Simulation summary

PET-MAD-S 1.6 (machine-learned potential) predicts that TaW₂ [I4/mmm, tetragonal] (in the unit cell of W₂Mo) has a lowest optical phonon at the zone centre (negative if imaginary) of 152.6 cm⁻¹.
DFT-HSE06 predicts that GaKH₄ [I4₁/amd, tetragonal] has a calculated least direct gap of 5.57 eV, a density of 2.04 g/cm³ and an energy above competing phases of 12 meV/atom.